ZrPdAgSn [F4̄3m] was studied in WC, where its electronic density of states near the Fermi level (within about 0.2 eV) equals 0.385 states/eV per atom and its mean carrier speed at the Fermi energy equals 6.110 10⁵ m/s.
Nb₃WCN₂ [Imm2] was studied in HISS, where its electronic density of states near the Fermi level (within about 0.2 eV) equals 0.252 states/eV per atom.
Hf₂TaSe₃Te₃ [P3m1] (-3% (0001) biaxial strain) was studied in optB88-vdW, where its electronic density of states near the Fermi level (within about 0.2 eV) equals 0.443 states/eV per atom, its E_strain equals 19.48 meV/atom and its ⟨σ∥⟩ (tension positive) equals -3.932 GPa.
Within r2SCAN, a (100) slab of TaMoSi [Pnma] (thickness t = 3.4 Å) (remark: doubtful) is found to have an electronic density of states near the Fermi level (within about 0.2 eV) of 0.738 states/eV per atom.
TiRuAl5 [P4/mmm] (-2% biaxial strain in the (001) plane) was studied in rMS-RPBEl, where its electronic density of states near the Fermi level (within about 0.2 eV) equals 0.375 states/eV per atom, its E_strain equals 8.887 meV/atom and its ⟨σ∥⟩ (tension positive) equals -4.412 GPa.
Within rMS-RPBEl, AgAl₂Se₄ [P4̄2m] (lattice parameters set to AgAl₂Te₄ values) is found to have an electronic density of states near the Fermi level (within about 0.2 eV) of 0.926 states/eV per atom.
Within PBEsol, TiIrCuIn [F4̄3m] is found to have an electronic density of states near the Fermi level (within about 0.2 eV) of 0.855 states/eV per atom and a mean carrier speed at the Fermi energy of 2.849 10⁵ m/s.
SrMg₂Au₂Pb₂ [R3̄m] (lattice parameters set to SrMg₂Au₂Sn₂ values) was studied in HSE06, where its electronic density of states near the Fermi level (within about 0.2 eV) equals 0.245 states/eV per atom.
Ir₃Si [I4/mcm] was studied in PBEsol, where its electronic density of states near the Fermi level (within about 0.2 eV) equals 0.553 states/eV per atom.
Within PBEsol, Mn₄Ni₅ [I4/mmm] (-1.5% (001) biaxial strain) (remark: not the ground state) is found to have an electronic density of states near the Fermi level (within about 0.2 eV) of 0.949 states/eV per atom, a DOS spin polarization near EF of 60.62 %, a largest atomic spin magnetic moment of 2.802 μ_B, an E_strain of 4.189 meV/atom and a ⟨σ∥⟩ (tension positive) of -4.174 GPa.
FeGe₂SeTe₂ [Immm] was studied in optB88-vdW (remark: not the ground state), where its electronic density of states near the Fermi level (within about 0.2 eV) equals 0.723 states/eV per atom, its DOS spin polarization near EF equals -63.56 % and its largest atomic spin magnetic moment equals 3.192 μ_B.
α-neptunium was studied in r²SCAN+SOC, where its electronic density of states near the Fermi level (within about 0.2 eV) equals 2.236 states/eV per atom.
Within v2-sregTM, a (110) slab of AuAg₈ [I4/mmm] (thickness t = 6.1 Å) (remark: doubtful: the k-mesh, or the interpolation on it, may be too coarse) is found to have an electronic density of states near the Fermi level (within about 0.2 eV) of 0.339 states/eV per atom.
Zr₂Ru₃NiSi₂Ge [Amm2] was studied in SCAN, where its electronic density of states near the Fermi level (within about 0.2 eV) equals 0.575 states/eV per atom.
Within AM05, C15 NbCr2 [Fd-3m] (+2.4% uniaxial strain along [110]) is found to have an electronic density of states near the Fermi level (within about 0.2 eV) of 1.163 states/eV per atom.
Within LDA, L12 PtNi₃ (-1% (111) biaxial strain) is found to have an electronic density of states near the Fermi level (within about 0.2 eV) of 1.652 states/eV per atom, a mean carrier speed at the Fermi energy of 2.533 10⁵ m/s, a DOS spin polarization near EF of -53.84 %, a largest atomic spin magnetic moment of 0.612 μ_B, an E_strain of 4.061 meV/atom and a ⟨σ∥⟩ (tension positive) of -5.811 GPa.